Calculated properties

At the PBEsol level, AgInSiSe$_{4}$ (I$\bar{4}$) shows a volume of the unit cell (14 atoms) of 347.9 Å³ and a volume per atom of 24.85 Å³.
According to MACE-MPA-0 (machine-learned potential), Pb2NbSnO6 (I4/m) has a volume of the conventional unit cell (20 atoms) of 280.0 Å³.
At the r2SCAN level, PbAl$_{2}$ZrO$_{6}$ (R32) shows a unit cell volume (hexagonal axes) of 313.6 Å³ and a number of formula units Z of 3.
According to rev-vdW-DF2, AlSb$_{2}$BiTe$_{5}$ (P3m1) has a volume of the unit cell (9 atoms) of 282.4 Å³.
According to PBEsol+U, Ca$_{2}$TiSnO$_{6}$ (P4/mmm) has a unit cell volume (Z = 1) of 122.2 Å³.
According to r2SCAN, MnRu$_{3}$ (Pmmn) has a conventional cell volume of 102.7 Å³ and a number of formula units Z of 2.
According to SevenNet-l3i5 (machine-learned potential), SrPbIr$_{2}$O$_{6}$ (Pmn2$_{1}$) has a conventional cell volume (Z = 2) of 256.5 Å³.
At the r2SCAN level, Sc$_{2}$NbSi$_{2}$ (P4/mbm) shows a unit cell volume (Z = 2) of 181.2 Å³.